DFT results

calcium nickel platinum oxide (CaNiPtO₄) (Imma) by r2SCAN+U => largest local spin moment inside an integration sphere 1.69 μB, energy change from the most favourable altermagnetic order to the most favourable competing order -6.2 meV per magnetic atom
Cu-Cd compound Cu₇Cd (Fm3̄m) by GFN1-xTB (tight binding) => V/N 14.5 A^3/atom
lithium magnesium plutonium selenide (Li₂MgPuSe₄) (P2/m) by HSE06 hybrid DFT => computed band gap 1.17 eV
actinium zirconium oxide (Ac₂Zr₂O₇) (Fd3̄m) by r2SCAN meta-GGA => one-dimensional r.m.s. amplitude of vibration of actinium atoms at 298 K 0.078 angstrom, one-dimensional r.m.s. amplitude of vibration of zirconium atoms at 298 K 0.061 angstrom, one-dimensional r.m.s. amplitude of vibration of oxygen atoms at 298 K 0.081 angstrom
silver titanium chloride (Ag₂TiCl₆) (R3̄) by r2SCAN+SOC => computed band gap 1.63 eV
NaAlSi₂C₃ (P4₂/mmc) by r2SCAN meta-GGA => V/N 11.8 A^3/atom
Bi2Mn2O7 (Fd-3m) by r2SCAN+U => max. atomic moment 2.69 μB, spontaneous magnetization 0.00 T, magnetic energy difference ΔE = E_other − E_FM (lowest-energy other order) -6 meV per magnetic atom
Ruddlesden-Popper barium orthostannate, +3% [100] uniaxial strain by r2SCAN meta-GGA => wavenumber of the lowest-lying optical phonon at the Brillouin zone centre (negative if imaginary) 86.00 cm-1, isotropic average of the lattice thermal conductivity tensor at 300 K 4.963 W m⁻¹ K⁻¹, κ_ph(300 K) perpendicular to the c axis 5.335 W m⁻¹ K⁻¹, c-axis lattice thermal conductivity at 300 K 4.220 W m⁻¹ K⁻¹, average lattice thermal conductivity of the isotopically pure crystal at 300 K 4.984 W m⁻¹ K⁻¹
Mg-Pd-Al compound Mg₂Pd₂Al (Immm) by r2SCAN meta-GGA => shortest Pd–Al bond length 2.47 angstrom, shortest Mg–Pd bond length 2.77 angstrom
Ti-Pb compound Ti₃Pb (P6₃/mmc) by r2SCAN meta-GGA (remark: without LO-TO splitting) => highest phonon wavenumber at q = 0 (without LO–TO splitting) 262 cm-1
scandium niobium ruthenium silicide (Sc₂NbRu₅Si₂) (P4/mbm) by r2SCAN meta-GGA => avg. Bader charge (Sc) 1.65 e, avg. Bader charge (Nb) 1.22 e, avg. Bader charge (Ru) -1.16 e, avg. Bader charge (Si) 0.65 e
magnesium lutetium hafnium oxide (MgLu₂HfO₆) (R3̄) by HSE06 hybrid DFT => m_e* 0.45 m_e
Sc-Ti-Al compound ScTiAl₆ (P4/mmm), neutral Ti vacancy, 64 atoms per supercell, pure elements as reference by vdW-DF (remark: doubtful: it includes the strain energy of another functional's geometry) => defect formation enthalpy ΔH_f 0.92 eV
CaHfNi4Si4 (P4/mmm) by r2SCAN meta-GGA => Ca-site V_zz -0.44 ×10²¹ V/m², calcium electric field gradient (EFG) asymmetry parameter 0.00, modulus of the calcium nuclear quadrupole coupling e²Qq/h 0.430 MHz, maximum calcium nuclear quadrupole resonance (NQR) frequency 0.092 MHz, Hf-site V_zz -3.14 ×10²¹ V/m², hafnium electric field gradient (EFG) asymmetry parameter 0.00
Ni6AuIn4Bi (P-6m2), Sn substituting for In (site 2 of 3), 1 in 12 by HSE06 hybrid DFT => substitution energy E_sub -0.12 eV
La-Zr compound LaZr₃ (Cmmm) by HSE06 hybrid DFT => V/N 25.6 A^3/atom